With PET-MAD-S 1.6 (machine-learned potential), we obtain for Cs4TlAs3 (Pmm2) a cell volume V (Z = 1) of 327.7 Å³.
With r²SCAN+rVV10, we obtain for Tl3HgTeO5 (P-1) a cell volume V (20 atoms) of 382.0 Å³.
Calculations on SrIrGaSn (R3m) with r²SCAN yield a cell volume V (hexagonal axes) of 289.4 Å³ and a number of atoms in the cell of 12.
Calculations on SrLaAgSe3 (Pnma) with r²SCAN+rVV10 yield a cell volume V of 655.0 Å³ and a number of atoms in the cell of 24.
With HSE06, we obtain for AgGe (Cmcm) a cell volume V of 147.4 Å³, a number of formula units Z of 4 and a volume per atom of 18.43 Å³.
With PBE+U, we obtain for Mn2Sb2Sn4O13 (Imm2) a cell volume V of 558.2 Å³ and a number of formula units Z of 2.
With PET-OMAD-S (machine-learned potential), we obtain for ZrGaIn2 (I4/mmm) a cell volume V of 161.1 Å³ and a number of formula units Z of 2.
Calculations on Y3RuSn3Ge2 (P-62m) with r²SCAN yield a cell volume V of 201.9 Å³ and a number of atoms in the cell of 9.
With r²SCAN+rVV10, we obtain for Mg3HgTe4 (I-42m) a cell volume V (16 atoms) of 538.9 Å³.
Calculations on aluminium antimonide with LDA yield a cell volume V of 230.3 Å³ and a number of formula units Z of 4.
Calculations on HfTiC2 (P4/mmm) with PET-OMAD-S (machine-learned potential) yield a cell volume V of 44.71 Å³, a number of atoms in the cell of 4 and a volume per atom of 11.18 Å³.
With MACE-MPA-0+D3(BJ) (machine-learned potential), we obtain for CsLiZnS2 (I-4m2) a cell volume V of 226.0 Å³ and a number of formula units Z of 2.
Calculations on RhAgCd4 (I4/mmm) with PBEsol yield a cell volume V of 255.1 Å³, a number of atoms in the cell of 12 and a volume per atom of 21.26 Å³.
With r²SCAN-L, we obtain for YNbAl4 (F-43m) a cell volume V of 422.5 Å³ and a number of formula units Z of 4.
Calculations on Ti2WO6 (P4_2/mnm) with r²SCAN yield a cell volume V (18 atoms) of 192.6 Å³.
Calculations on TiReS3Te (P3m1) with PBE+D3(BJ) yield a cell volume V (Z = 1) of 117.9 Å³.